Formula & Space group & Functional & Optical absorption edge at 1 μm⁻¹ (direct transitions only) [eV] & Theoretical E$_{onset}$ − E$_{g}$ [eV] & Optical absorption edge at 10 μm⁻¹ (direct transitions only) [eV] & Direct-transition absorption coefficient α(589 nm) [per μm] & η$_{max}$ of an ideal 0.5 μm thick solar cell (direct transitions only) [%] \\
\hline
AcSBr & P2$_{1}$/c, No. 14 & r2SCAN+rVV10 shifted to the HSE06 gap & 4.21 & 0.09 & 4.67 & 0.00 & 0.0 \\
RaPoO3 & P21/m & r2SCAN+rVV10 shifted to the HSE06 gap & 2.95 & 0.07 & 4.14 & 0.00 & 4.7 \\
Bi$_{3}$Zn$_{2}$Ta$_{3}$O$_{14}$ & R$\bar{3}$m, No. 166 & r2SCAN shifted to the HSE06 gap & 3.91 & 0.26 & 4.38 & 0.00 & 0.1 \\
CuMgP2O7 & C2 & r2SCAN shifted to the HSE06 gap & 4.04 & 0.10 & 4.56 & 0.00 & 0.0 \\
Hg$_{2}$Cr$_{2}$O$_{8}$·H$_{2}$O & C2/c, No. 15 & r2SCAN+rVV10 shifted to the HSE06 gap & 3.53 & 0.08 & 3.72 & 0.00 & 1.1 \\
Sr2ThS4 & Pbam & r2SCAN+rVV10 shifted to the HSE06 gap & 3.84 & 0.35 & 4.34 & 0.00 & 0.3 \\
C11H11N3O6S & Cc & r2SCAN+rVV10 shifted to the HSE06 gap & 2.84 & 0.01 & 3.56 & 0.00 & 3.3 \\
Cs$_{3}$AlO$_{3}$ & P2$_{1}$/c, No. 14 & r2SCAN shifted to the HSE06 gap & 4.24 & 0.47 & 4.70 & 0.00 & 0.1 \\
Ga$_{2}$SnCl$_{8}$ & C2/m, No. 12 & r2SCAN+rVV10 shifted to the HSE06 gap & 4.52 & 0.13 & 4.60 & 0.00 & 0.0 \\
NaAcO2 & I41/amd & r2SCAN shifted to the HSE06 gap + spin-orbit coupling & 3.92 & 0.65 & 5.35 & 0.00 & 0.7 \\
Lu(SH)S & Cmc2$_{1}$, No. 36 & r2SCAN+rVV10 shifted to the HSE06 gap & 3.72 & 0.69 & 4.11 & 0.00 & 0.4 \\
C$_{13}$H$_{9}$ClN$_{2}$O$_{2}$ & P2$_{1}$, No. 4 & r2SCAN+rVV10 shifted to the HSE06 gap & 2.96 & 0.12 & 3.05 & 0.00 & 4.9 \\
NaBaBO$_{3}$ & C2/m, No. 12 & r2SCAN shifted to the HSE06 gap & 6.23 & 0.70 & 7.40 & 0.00 & 0.0 \\
MnHfO$_{3}$ & R$\bar{3}$, No. 148 & r2SCAN+U shifted to the HSE06 gap & 5.07 & 0.28 & 5.18 & 0.00 & 0.0 \\
Cs$_{2}$RbNpF$_{8}$ & I$\bar{4}$m2, No. 119 & r2SCAN shifted to the HSE06 gap & 5.26 & 1.90 & 5.61 & 0.00 & 0.2 \\
Sr(VO)2(PO4)2 & Fdd2 & r2SCAN+U shifted to the HSE06 gap & 3.50 & 0.28 & 5.06 & 0.00 & 1.2 \\